[r²SCAN] BaAg2S2 (P-3m1): volume of the conventional unit cell (5 atoms) = 121.4 Å³
[r2SCAN+rVV10] NaAgIn2Se4 (P2/m): volume of the conventional unit cell (8 atoms) = 182.7 Å³
[MACE-MPA-0 (machine-learned potential)] NiAl2 (P-62m): volume of the conventional unit cell (Z = 3) = 119.9 Å³
[MACE-MPA-0 (machine-learned potential)] tin (P63/mmc): volume of the conventional unit cell = 109.9 Å³, number of atoms in the cell = 4
[r2SCAN+rVV10] CoAlO3 (R-3): volume of the conventional unit cell (hexagonal axes, 30 atoms) = 254.0 Å³
[r²SCAN] SmRhO3 (Pnma): volume of the conventional unit cell (Z = 4) = 237.2 Å³
[r²SCAN] HfZrMo2N4 (P2/m): volume of the conventional unit cell = 88.03 Å³, number of formula units Z = 1
[r²SCAN] CaYTl2 (Fm-3m): volume of the conventional unit cell = 444.0 Å³, number of atoms in the cell = 16
[rVV10] GeAsSe (C2/m): volume of the conventional unit cell = 311.0 Å³, number of formula units Z = 4
[BEEF-vdW] In4AuSb2As3 (Imm2): volume of the conventional unit cell = 640.3 Å³, number of formula units Z = 2
[HSE06+D3] antifluorite rubidium sulfide (Fm-3m): volume of the conventional unit cell (12 atoms) = 437.4 Å³
[GGA-PBEsol] AgHS (Ama2) (remark: doubtful: it relaxed to a cell whose proportions differ from the given one's by over 8%): volume of the conventional unit cell = 199.2 Å³, number of atoms in the cell = 12
[rigid-ion Morse (force field)] GeSiO4 (Cmmm): volume of the conventional unit cell = 106.4 Å³, number of formula units Z = 2
[GGA-PBEsol] LaCo2B2 (I4/mmm): volume of the conventional unit cell (10 atoms) = 128.1 Å³, volume per atom = 12.81 Å³
[PET-OMAD-S (machine-learned potential)] GaAlN2 (R-3m): volume of the conventional unit cell (hexagonal axes) = 212.4 Å³, number of formula units Z = 6
[r²SCAN] Cr2NiRh6 (C2/m): volume of the conventional unit cell (18 atoms) = 240.3 Å³
[optB86b-vdW] HoVO4 (I41/amd): volume of the conventional unit cell = 316.3 Å³, number of formula units Z = 4
[GGA-PBEsol] SrAg2Ge2 (I4/mmm): volume of the conventional unit cell (10 atoms) = 208.3 Å³, volume per atom = 20.83 Å³
[optB88-vdW] LuTlSe2 (R-3m): volume of the conventional unit cell (hexagonal axes) = 340.7 Å³, number of formula units Z = 3
[HSE] WAu3 (Pmmn): volume of the conventional unit cell (8 atoms) = 134.3 Å³, volume per atom = 16.79 Å³
[MACE-MPA-0 (machine-learned potential)] Ga3AlSb3As (R3m): volume of the conventional unit cell (hexagonal axes) = 679.3 Å³, number of atoms in the cell = 24
[r²SCAN] TaNb (Cmmm): volume of the conventional unit cell = 72.13 Å³, number of formula units Z = 2
[r²SCAN] cerium trialuminide (Pm-3m): volume of the conventional unit cell = 81.72 Å³, number of formula units Z = 1, volume per atom = 20.43 Å³
[r²SCAN] LiMgPtSb (F-43m): volume of the conventional unit cell = 272.1 Å³, number of formula units Z = 4, volume per atom = 17.01 Å³
[r²SCAN] AuYS2 (P3m1): volume of the conventional unit cell (4 atoms) = 97.61 Å³, volume per atom = 24.40 Å³
[r²SCAN] BaYGa3O7 (Cmm2): volume of the conventional unit cell (48 atoms) = 690.2 Å³, volume per atom = 14.38 Å³
[optB88-vdW] Sb4Se3S3 (P2/m): volume of the conventional unit cell (10 atoms) = 268.5 Å³
[HSE] BaAl2PtSi (I4mm): volume of the conventional unit cell (Z = 2) = 209.2 Å³
[r²SCAN] TiOsSi (P-62m): volume of the conventional unit cell (9 atoms) = 129.0 Å³
[r²SCAN] MgCoGa2 (C2/m): volume of the conventional unit cell = 239.8 Å³, number of atoms in the cell = 16, volume per atom = 14.99 Å³
[MACE-MPA-0 (machine-learned potential)] Pd2GeSi (Pmn21): volume of the conventional unit cell = 124.2 Å³, number of atoms in the cell = 8, volume per atom = 15.52 Å³
[GGA-PBEsol] NbWPtCu (Pmm2): volume of the conventional unit cell (4 atoms) = 59.19 Å³